DFT results

Within MACE-MPA-0 (machine-learned potential), monoclinic InScSe2 (Cm) is found to have a unit-cell volume (Z = 2) of 207.9 Å³.

Within DFT-LDA, tetragonal CaH2GeO4 (I-42d) is found to have a cell volume V of 315.4 Å³ and a number of atoms in the cell of 32.

PtS2 (P-3m1) was studied in PBE+D3(BJ), where its unit-cell volume equals 51.63 Å³, its number of formula units Z equals 1 and its volume per atom equals 17.21 Å³.

Within MACE-MPA-0 (machine-learned potential), tetragonal Ni3Mo2Mg (P4/mmm) is found to have a unit cell volume of 79.92 Å³, a number of atoms in the cell of 6 and a volume per atom of 13.32 Å³.